| Crystal | Space group | Theory | Result |
|---|---|---|---|
| Rb₂Si₂O₅ | R3̄ | r2SCAN | conventional cell volume (hexagonal axes) 1930 Å³; number of formula units Z 12; volume per atom 17.87 Å³ |
| GaPd₂Ca₆ | Immm | r2SCAN | cell volume (Z = 4) 1028 Å³ |
| SnGe₉Si₂ | P3m1 | GFN1-xTB (tight binding) | volume of the unit cell 293.3 Å³; number of formula units Z 1; volume per atom 24.44 Å³ |
| KC | I41/acd | PET-OMat-S (machine-learned potential) | cell volume V 861.6 Å³; number of formula units Z 16 |